Calculated properties

Within LDA, Ba₂Sr₂O₃ (Cmm2, No. 35) is found to have a volume of the conventional unit cell (Z = 2) of 381.0 Å³ and a volume per atom of 27.21 Å³. Within PBEsol, Fe2PtCoNi4 (P4/mmm) is found to have a volume of the conventional unit cell (8 atoms) of 90.28 Å³. MgGeBi2 (P4/mmm) was studied in PBEsol, where its volume of the conventional unit cell (4 atoms) equals 101.0 Å³. Cu₂MnAl Heusler alloy was studied in r2SCAN, where its volume of the conventional unit cell equals 206.1 Å³ and its number of formula units Z equals 4. Within BEEF-vdW, CuSn (P2₁/m, No. 11) is found to have a volume of the conventional unit cell (Z = 2) of 77.65 Å³. Within r2SCAN, WO2 (Pa-3) is found to have a volume of the conventional unit cell (Z = 4) of 122.9 Å³. MoSeI (F4̄3m, No. 216) was studied in r2SCAN, where its volume of the conventional unit cell equals 1197 Å³ and its number of formula units Z equals 16. RuMoGeSi₃ (P4mm, No. 99) was studied in LDA, where its volume of the conventional unit cell equals 79.70 Å³, its number of formula units Z equals 1 and its volume per atom equals 13.28 Å³.